DFT results

formula & symmetry & case & method & remark & result \\
\hline
Sr2CaBN3 & P4/mmm & Si atom occupying a B lattice site (SiB) & r2SCAN with HSE06 band edges & further charges may be stable & emission FWHM at 300 K for electron capture in charge state 0 0.52 eV \\
Mg2HfO4 & C2/m & N on O's site, site 4i at 0.45 0 0.21 & r2SCAN with HSE06 band edges & - & emission FWHM at 300 K for electron capture in charge state 0 0.77 eV \\
Zn2Ti3O8 & P4332 & Nb on Ti's site & r2SCAN with HSE06 band edges & further charges may be stable & FWHM at 300 K of the luminescence from hole capture by a centre of charge 0 0.61 eV \\
sulvanite-type copper tantalum sulfide & P-43m & Cl atom occupying a S lattice site (ClS) & r2SCAN with HSE06 band edges & - & FWHM at 300 K of the luminescence from hole capture by a centre of charge 0 0.33 eV \\
SrBi6O4(PO4)4 & P-1 & Bi on Sr's site & r2SCAN with HSE06 band edges & - & FWHM at 300 K of the luminescence from hole capture by a centre of charge 0 0.70 eV \\
ordered Cd0.5Zn0.5Se & Cm & interstitial Se (Se_i) & r2SCAN+rVV10 with HSE06 band edges & - & emission FWHM at 300 K for electron capture in charge state +1 0.28 eV \\
Y3CuSiS7 & P6_3 & Cr atom occupying a Cu lattice site (CrCu) & r2SCAN with HSE06 band edges & further charges may be stable & FWHM at 300 K of the luminescence from hole capture by a centre of charge +1 0.44 eV \\
beta-silicon nitride & - & interstitial Mg atom (Mg_i) & r2SCAN with HSE06 band edges & further charges may be stable & FWHM at 300 K of the luminescence from hole capture by a centre of charge +1 0.59 eV \\
beta-Ga2O3 & C2/m & Pt on Ga's site, site 4i at 0.34 0 0.19 & DFT-HSE06 & further charges may be stable & FWHM at 300 K of the luminescence from hole capture by a centre of charge 0 0.78 eV \\
orthorhombic molybdenum trioxide & - & interstitial Mo (Mo_i) & r2SCAN+rVV10 with HSE06 band edges & further charges may be stable & emission FWHM at 300 K for electron capture in charge state +5 0.25 eV \\
anatase titanium dioxide & - & interstitial K atom (K_i) & DD-RSH-CAM & - & FWHM at 300 K of the luminescence from hole capture by a centre of charge 0 0.73 eV \\
RbYS2 & R-3m & S-site vacancy (VS) & r2SCAN+rVV10 with HSE06 band edges & further charges may be stable & FWHM at 300 K of the luminescence from hole capture by a centre of charge +1 0.47 eV \\
strontianite (SrCO3) & Pnma & Sr vacancy & r2SCAN with HSE06 band edges & further charges may be stable & emission FWHM at 300 K for electron capture in charge state -1 0.80 eV \\
YOF & Pnma & S on F's site & r2SCAN with HSE06 band edges & further charges may be stable & emission FWHM at 300 K for electron capture in charge state 0 0.76 eV \\
SbPS4 & P-1 & Cl on S's site, site 2i at 0.24 0.63 0.66 & r2SCAN+rVV10 with HSE06 band edges & - & emission FWHM at 300 K for electron capture in charge state 0 0.58 eV \\
KNaTe & Pnma & F atom occupying a Te lattice site (FTe) & r2SCAN+rVV10 with HSE06 band edges & - & FWHM at 300 K of the luminescence from hole capture by a centre of charge 0 0.42 eV \\
SrLaInO4 & Pca2_1 & Mg atom occupying an In lattice site (MgIn) & r2SCAN with HSE06 band edges & further charges may be stable & emission FWHM at 300 K for electron capture in charge state 0 0.66 eV \\
Ca3Al3NbSi2O14 & P321 & Ti atom occupying a Nb lattice site (TiNb) & r2SCAN with HSE06 band edges & further charges may be stable & emission FWHM at 300 K for electron capture in charge state 0 0.77 eV \\
SiSe2 (silicon diselenide) & P2_1/c & Si-site vacancy (VSi), atomic position 4e: 0.16, 0.15, 0.28 & r2SCAN+rVV10 with HSE06 band edges & further charges may be stable & FWHM at 300 K of the luminescence from hole capture by a centre of charge -1 0.58 eV \\
Cd(HF)(AsF6)2 & P21/c & F vacancy, site 4e at 0.35 0.72 0.16 & r2SCAN with HSE06 band edges & From another starting structure this defect rearranged the whole cell, so a lower form exists, its energies are upper limits, and its levels may be wrong & FWHM at 300 K of the luminescence from hole capture by a centre of charge 0 0.99 eV \\
ordered Ga0.2Al0.8Sb & Imm2 & interstitial Sb (Sb_i) & r2SCAN+rVV10 with HSE06 band edges & - & emission FWHM at 300 K for electron capture in charge state 0 0.20 eV \\
Hf3GeO8 & I-42m & Al atom occupying a Hf lattice site (AlHf), crystallographic site 4d, (x, y, z) = (0, 0.5, 0.25) & r2SCAN with HSE06 band edges & - & emission FWHM at 300 K for electron capture in charge state 0 0.68 eV \\
Al3O3N & R-3m & N on O's site & r2SCAN with HSE06 band edges & - & emission FWHM at 300 K for electron capture in charge state 0 0.69 eV \\
ErBi2O4Cl & P4/mmm & Mg atom occupying an Er lattice site (MgEr) & r2SCAN with HSE06 band edges & - & emission FWHM at 300 K for electron capture in charge state 0 0.56 eV \\